DFT results

Pt5IrMo2 in Amm2, (001) plane strained biaxially by -2% / PBEsol+DMFT / electronic specific heat coefficient: 17.280 mJ/(mol K²)
Cr4Ta2C3As3 in C2/c / r²SCAN / energy above the ground-state hull: 156 meV atom⁻¹ / cohesive energy (E_coh): 5.39 eV per atom / electronic density of states at the Fermi level N(EF): 0.49 per eV per atom / bare Sommerfeld coefficient: 13.8 mJ/(mol K²) / density ρ: 8.93 g/cm3 / formation energy with SOC: -0.276 eV per atom
BaO in P63/mmc / PET-OMAD-S (machine-learned potential) / third-law entropy at 298.15 K: 69.34 J/(mol K); vs measured: BaO (Fm-3m): standard entropy 70.2 J/(mol K) (298 K)
PuCdRb2O6 in Fm-3m / r²SCAN / energy above the ground-state hull: 64 meV atom⁻¹ / cohesive energy (E_coh): 4.20 eV per atom / electronic density of states at the Fermi level N(EF): 0.35 per eV per atom / bare Sommerfeld coefficient: 8.3 mJ/(mol K²) / density ρ: 6.72 g/cm3 / formation energy with SOC: -1.996 eV per atom
KBePO4 (potassium beryllium phosphate) in Pna21 / r²SCAN / Cv(50 K): 20.3 J/(mol K) / Cv(100 K): 48.3 J/(mol K) / Cv(200 K): 84.7 J/(mol K) / Cv(298 K): 110.6 J/(mol K) / Cv(600 K): 149.1 J/(mol K) / Cv(1000 K): 163.8 J/(mol K)
amorphous Mo60B40 / r²SCAN (remark: a learned potential made the glass) / density of states N(EF): 0.48 per eV per atom / band-structure Sommerfeld coefficient γ_band: 1.3 ×10⁻⁴ k_B/K per atom
marcasite-type ruthenium dinitride (RuN2), at 3 GPa / PBEsol+DMFT / electronic specific heat coefficient: 3.204 mJ/(mol K²)
Co4Ti4Ge7 in I4/mmm / r²SCAN / energy above the ground-state hull: 16 meV atom⁻¹ / cohesive energy (E_coh): 4.76 eV per atom / electronic density of states at the Fermi level N(EF): 0.56 per eV per atom / bare Sommerfeld coefficient: 19.8 mJ/(mol K²) / density ρ: 7.55 g/cm3
Mo3Np2Si4 in P21/c / r²SCAN / energy above the ground-state hull: 0.0 meV atom⁻¹ / cohesive energy (E_coh): 5.48 eV per atom / electronic density of states at the Fermi level N(EF): 0.55 per eV per atom / bare Sommerfeld coefficient: 11.70 mJ/(mol K²) / density ρ: 9.49 g/cm3 / formation energy with SOC: -0.552 eV per atom
MoTa2Se2Te4 in P3m1 / PBEsol+DMFT / electronic specific heat coefficient: 20.619 mJ/(mol K²)
AgCu4Sr2Sb3 in P-4m2 / r²SCAN / energy above the ground-state hull: 48 meV atom⁻¹ / cohesive energy (E_coh): 3.43 eV per atom / electronic density of states at the Fermi level N(EF): 0.26 per eV per atom / bare Sommerfeld coefficient: 6.0 mJ/(mol K²) / density ρ: 6.95 g/cm3 / formation energy with SOC: -0.466 eV per atom
L12 titanium trialuminide (TiAl3) in Pm-3m, [110]–[001] shear strain: +3% / PBEsol+DMFT / electronic specific heat coefficient: 6.000 mJ/(mol K²)